{"formula": "trigonal ordered LiCl0.5Br0.5", "sg": "P3m1, trigonal", "xc": "PET-MAD-S 1.6 (machine-learned potential)", "volume of the unit cell (4 atoms) [Å³]": 90.68}
{"formula": "rhombohedral KLaTe2", "sg": "R-3m, rhombohedral", "xc": "MACE-MPA-0 (machine-learned potential)", "volume of the unit cell (hexagonal axes) [Å³]": 481.0, "number of formula units Z": 3}
{"formula": "tetragonal LaRu2Si2", "sg": "I4/mmm, tetragonal", "xc": "DFT (r2SCAN)", "volume of the unit cell [Å³]": 178.8, "number of formula units Z": 2}
{"formula": "tetragonal Nb4RuGe3", "sg": "I4/mcm, tetragonal", "xc": "DFT (r2SCAN)", "volume of the unit cell (32 atoms) [Å³]": 514.9}
{"formula": "orthorhombic TaTi2MoCo2", "sg": "Fmm2, orthorhombic", "xc": "SevenNet-l3i5 (machine-learned potential)", "volume of the unit cell (Z = 4) [Å³]": 350.7, "volume per atom [Å³]": 14.61}
{"formula": "orthorhombic VMnIrPt", "sg": "Pmmm, orthorhombic", "xc": "MACE-MPA-0 (machine-learned potential)", "volume of the unit cell (4 atoms) [Å³]": 56.11}
{"formula": "orthorhombic ordered Cs0.75Li0.25Pb", "sg": "Cmcm, orthorhombic", "xc": "DFT (r2SCAN)", "volume of the unit cell [Å³]": 1523, "number of atoms in the cell": 32, "volume per atom [Å³]": 47.59}
{"formula": "Cd3Mg4S4Se3", "sg": "R3m", "xc": "DFT-PBEsol", "volume of the unit cell (hexagonal axes) [Å³]": 1048, "number of atoms in the cell": 42}